First-principles data

With optB88-vdW, we obtain for Ta4W3 (R-3m) a cell volume (hexagonal axes, Z = 3) of 371.9 Å³.

With DFT (PBE), we obtain for BiU2H2 (I4/mmm) a unit cell volume of 173.4 Å³ and a number of formula units Z of 2.

Calculations on Ga2Y (P6/mmm) with MACE-MPA-0 (machine-learned potential) yield a volume of the unit cell of 63.47 Å³ and a number of atoms in the cell of 3.

Calculations on WLiKO4 (I-4) with DFT-LDA (remark: doubtful: it relaxed to a cell whose proportions differ from the given one's by over 8%) yield a unit cell volume of 210.6 Å³, a number of atoms in the cell of 14 and a volume per atom of 15.04 Å³.

Calculations on L21 AlCo2Nb with DFT (r2SCAN) yield a cell volume (Z = 4) of 208.7 Å³.

With optB88-vdW, we obtain for fluorite-type LuH2 a volume of the conventional unit cell of 124.3 Å³ and a number of formula units Z of 4.

With r2SCAN+rVV10, we obtain for CuAgTl2S2 (Ibam) a unit cell volume of 523.0 Å³, a number of formula units Z of 4 and a volume per atom of 21.79 Å³.

With r2SCAN+rVV10, we obtain for V2SnHf2Te10 (P-3m1) a cell volume V (15 atoms) of 439.0 Å³.

With SCAN, we obtain for In2CaO4 (I4/mmm) a unit cell volume (14 atoms) of 181.8 Å³.

Calculations on CdCu2SiTe2Se2 (Fmm2) with r2SCAN+rVV10 yield a conventional cell volume (32 atoms) of 792.6 Å³.

With DFT (r2SCAN), we obtain for AgMg2GaSe4 (I-42m) a unit-cell volume of 409.3 Å³ and a number of atoms in the cell of 16.

With DFT (PBEsol), we obtain for Lu2SbO2 (I4/mmm) a volume of the conventional unit cell (Z = 2) of 180.6 Å³.

With DFT (PBEsol), we obtain for Zn4HfY (P4/mmm) a cell volume of 103.5 Å³ and a number of atoms in the cell of 6.

Calculations on half-Heusler SnCuMg with DFT (PBEsol) yield a unit cell volume of 233.0 Å³ and a number of atoms in the cell of 12.

With DFT (PBEsol), we obtain for HgSiF6 (R-3) a unit-cell volume (hexagonal axes, 24 atoms) of 307.6 Å³ and a volume per atom of 12.82 Å³.

Calculations on CdPb3SeTe3 (Amm2) with PET-OMat-S (machine-learned potential) yield a unit cell volume of 526.0 Å³ and a number of atoms in the cell of 16.

With MACE-MPA-0 (machine-learned potential), we obtain for HfPbO3 (R3m) a conventional cell volume (hexagonal axes) of 220.0 Å³, a number of atoms in the cell of 15 and a volume per atom of 14.67 Å³.

With MACE-MPA-0 (machine-learned potential), we obtain for alpha-Si3N4 a volume of the conventional unit cell (Z = 4) of 298.0 Å³.

Calculations on AlAsO4 (I41md) with DFT (r2SCAN) yield a unit cell volume of 215.0 Å³ and a number of atoms in the cell of 24.

With PET-MAD-S 1.6 (machine-learned potential), we obtain for BaZnSnSi2 (I-4m2) a volume of the unit cell (Z = 2) of 234.4 Å³.

With r2SCAN+rVV10, we obtain for PuRbCs2Cl6 (P21/c) a cell volume (20 atoms) of 726.6 Å³.

Calculations on Fe2PI (R-3m) with DFT (PBEsol) yield a volume of the conventional unit cell (hexagonal axes) of 184.6 Å³, a number of formula units Z of 3 and a volume per atom of 15.38 Å³.

Calculations on Cu3Nb2O8 (P-1) with DFT (r2SCAN) (remark: not the ground state) yield a cell volume V of 149.8 Å³ and a number of atoms in the cell of 13.

With DFT (PBEsol), we obtain for Ca4SeTe3 (R3m) a conventional cell volume (hexagonal axes) of 975.0 Å³, a number of formula units Z of 3 and a volume per atom of 40.62 Å³.

With r2SCAN+rVV10, we obtain for Bi5Au2Sr5 (C2/m) a cell volume of 783.4 Å³ and a number of atoms in the cell of 24.

With r2SCAN+rVV10, we obtain for YCa2N2 (R-3m) a cell volume V (hexagonal axes, 15 atoms) of 296.6 Å³.

With DFT (PBEsol), we obtain for Zn2Ca2SiGe (P-6m2) a conventional cell volume of 124.0 Å³, a number of formula units Z of 1 and a volume per atom of 20.67 Å³.

With SevenNet-0 (machine-learned potential), we obtain for Nb2CN (Imm2) a unit cell volume of 92.17 Å³ and a number of formula units Z of 2.

With DFT (r2SCAN), we obtain for NiCoZr2GeSb (R3m) a cell volume (hexagonal axes) of 319.5 Å³, a number of atoms in the cell of 18 and a volume per atom of 17.75 Å³.

With MACE-MPA-0 (machine-learned potential), we obtain for NbAlPb2O6 (Pmm2) a unit cell volume (10 atoms) of 130.1 Å³ and a volume per atom of 13.01 Å³.

Calculations on Pt5Fe2 (C2/c) with DFT (r2SCAN) yield a volume of the conventional unit cell of 410.5 Å³ and a number of formula units Z of 4.

Calculations on AgIrW2 (Pmm2) with optB86b-vdW yield a unit-cell volume of 61.75 Å³ and a number of atoms in the cell of 4.